* CaPt₂Be₂(001) surface in #139: DFT-LDA work function 2.24 eV
* LaAu₃In₄(111) surface in #123: DFT (r2SCAN) work function 4.05 eV
* CsCl-type ZrCo(111) surface, Co-terminated, with Zr beneath: DFT (r2SCAN) work function 3.72 eV
* TaNb₂Mn₃(001) surface in #123, Mn-terminated, with Nb, Mn and Ta beneath: DFT (r2SCAN) work function 3.85 eV
* BaAuGa2 in R-3m, (11-20) surface, 4.4 Å film: TM work function 3.43 eV
* Pt4In in Imma, (001) surface, 20.8 Å film: rev-vdW-DF2 work function 4.95 eV
* TaFeC(110) surface in #123: DFT (r2SCAN) work function 4.38 eV
* Sc2Ti3Ge3 in P63/mcm, (10-11) surface: DFT (r2SCAN) work function 3.63 eV